First-principles data

ZrTi2V2N5 (space group I4/mmm) was studied in PET-OMat-S (machine-learned potential), where its volume of the conventional unit cell equals 198.8 Å³, its number of formula units Z equals 2 and its volume per atom equals 9.941 Å³.